crystal; symmetry; functional; result
Ag₃S₃SeV; R3m, rhombohedral; r²SCAN+rVV10 shifted to the HSE06 gap; "refractive index n (λ → ∞) 2.48; high-frequency dielectric constant ε∞ 6.16; optical constant n at 589 nm 3.06; optical anisotropy Δn in the long-wavelength limit 0.009; Δn at 589 nm 0.048; photon energy at which the direct absorption coefficient reaches 1 μm⁻¹ 2.10 eV"
In₃La₃Pb₂Rh; P6̄2m, hexagonal; r2SCAN; "In 5s PDOS per atom integrated over occupied states 1.1; occupied In 5s band center relative to the Fermi level -5.70 eV; In 5p PDOS per atom integrated over occupied states 2.0; occupied In 5p band center relative to the Fermi level -2.72 eV; Pb 6s PDOS per atom integrated over occupied states 1.4; occupied Pb 6s band center relative to the Fermi level -8.98 eV"